r2SCAN+rVV10 predicts that the (101) surface of Cs2MoS4 in Pnma (ending in 2 S over Cs, from the bulk band edges) has a surface electron affinity χ of 3.69 eV.
r²SCAN gives a (100)-oriented surface of CuAu-ordered Ga0.5Al0.5As (AlAs termination above GaAs, from the bulk band edges) a surface electron affinity χ of 3.84 eV.
PBEsol+SOC gives a (11-20)-oriented surface of GdO2Rb in R-3m, No. 166 (5.3 Å film) a surface electron affinity χ of 1.57 eV.
HSE06 gives the (10-11) surface of Y6IrO12 in R-3 (ending in O over O and Y, from the bulk band edges) a surface electron affinity χ of 4.84 eV.
r²SCAN predicts that a film, in (100) orientation, of K2NaNbSe4 (about 12 Å thick (on the ordered crystal's own axes)) has an electron affinity χ of 3.97 eV.
PBEsol gives a (11-20)-oriented surface of CaHgI2 in R-3m, No. 166 (15.4 Å film) (remark: doubtful: this method may have relaxed the cell to another structure than the given one) a surface electron affinity χ of 2.61 eV.
LDA gives a (11-20)-oriented surface of BrCaHS in P6_3mc, No. 186 (8.7 Å film) a surface electron affinity χ of 2.79 eV.
r²SCAN predicts that a (010)-oriented surface of gamma-O7Si2Y2 (O termination above O and Y, from the bulk band edges) has a surface electron affinity χ of 1.61 eV.
r²SCAN predicts that a (010)-oriented surface of ordered Ge0.3125Si0.6875 in P1, No. 1 (Ge termination above Ge, Si and Si, from the bulk band edges) has a surface electron affinity χ of 4.00 eV.
r²SCAN predicts that a (110)-oriented surface of Ag2Ga2SSe3 in C2, No. 5 (Se termination above Ga and Se, from the bulk band edges) has a surface electron affinity χ of 4.73 eV.
HSE06 predicts that a (100)-oriented surface of Cl2H2MnO in Pnma, No. 62 (8.9 Å film) has a surface electron affinity χ of 2.26 eV.
r²SCAN predicts that the (10-17) surface of MgCdO2 in R-3m (ending in half a plane of O over Cd, from the bulk band edges) has a surface electron affinity χ of 3.58 eV.
r2SCAN+rVV10 predicts that a (100)-oriented surface of MgMnSe2 in P-4m2, No. 115 (MnSe termination above MgSe, from the bulk band edges) has a surface electron affinity χ of 3.48 eV.
HSE06 predicts that a neutral As-on-Sb antisite (3-fold site) in a sheet of Sb3AsS6 (40-atom cell) (remark: doubtful) has an electron affinity χ of 4.30 eV.
r²SCAN predicts that a (11-1)-oriented surface of FO2RbS in P2_1/m, No. 11 (O termination above SF, from the bulk band edges) has a surface electron affinity χ of 1.89 eV.
HSE06 predicts that the (001) surface of RbEr2Cu3S5 in Cmcm (ending in half a plane of RbCuS over S, from the bulk band edges) (remark: 4f levels left out) has a surface electron affinity χ of 2.06 eV.
HSE06 gives a (11-1)-oriented surface of B2Cu2S3Se in C2, No. 5 (S termination above Cu, from the bulk band edges) a surface electron affinity χ of 3.16 eV.
r²SCAN gives a (01-12)-oriented surface of MgS in R3m, No. 160 (a half-occupied layer of S termination above Mg, S, Mg and S, from the bulk band edges) a surface electron affinity χ of 2.86 eV.
r2SCAN+U+rVV10 gives a (20-1)-oriented surface of monoclinic CoC2O4·2H2O (2 H termination above O and CoC2O4, from the bulk band edges) a surface electron affinity χ of 1.89 eV.
HSE06 gives a (210)-oriented surface of ordered Mg0.75Zn0.25O in P-43m, No. 215 (a half-occupied layer of Mg termination above 2 O, from the bulk band edges) a surface electron affinity χ of 1.90 eV.
MS1 predicts that a (010)-oriented surface of ordered CdS0.5Te0.5 in Pmc2_1, No. 26 (7.5 Å film) has a surface electron affinity χ of 4.03 eV.
r2SCAN+D3(BJ) predicts that a 2D form of ordered SnS1.5Se0.5 in Cm, No. 8 (2 layers) (remark: doubtful) has a surface electron affinity χ of 5.40 eV.
HSE06 gives a (10-11)-oriented surface of LiNO3 in R-3c, No. 167 (a half-occupied layer of LiO2 termination above NO, from the bulk band edges) a surface electron affinity χ of 3.26 eV.
r²SCAN predicts that the (001) surface of BaAu2O4 in I41/a (ending in half a plane of Au over 2 O, from the bulk band edges) has a surface electron affinity χ of 3.75 eV.
r2SCAN+U+rVV10 gives a (101)-oriented surface of β-K2SO4-type Cl4CoRb2 (2 Cl termination above Rb, from the bulk band edges) a surface electron affinity χ of 2.84 eV.
HSE06 predicts that a (100)-oriented surface of distorted perovskite HfS3Sr (2 S termination above Sr, from the bulk band edges) has a surface electron affinity χ of 4.42 eV.
HSE06 predicts that a (11-20)-oriented surface of Cd4HgS2Se3 in R3m, No. 160 (4.2 Å film) has a surface electron affinity χ of 3.62 eV.
r²SCAN gives a (010)-oriented surface of Cu2S2Se2SnZn in Fmm2, No. 42 (Se termination above 2 Cu, from the bulk band edges) a surface electron affinity χ of 5.34 eV.
r²SCAN predicts that a (10-11)-oriented surface of Ba3FeN3 in P6_3/m, No. 176 (Ba termination above Ba and N, from the bulk band edges) has a surface electron affinity χ of 1.64 eV.
HSE06 predicts that the (001) surface of PbCdOCl2 in P21/c (8.9 Å film) has a surface electron affinity χ of 3.74 eV.
HSE06 gives the (100) surface of BaBeF4 in Pnma (ending in Ba over F, from the bulk band edges) a surface electron affinity χ of -1.75 eV.
r2SCAN+U+rVV10 predicts that a (10-10)-oriented surface of Cl9Cs3W2 in P6_3/mmc, No. 194 (a half-occupied layer of CsCl termination above 2 Cl, CsW, Cl, 2 Cl, Cl, CsW, 2 Cl, CsCl and 2 Cl, from the bulk band edges) has a surface electron affinity χ of 1.59 eV.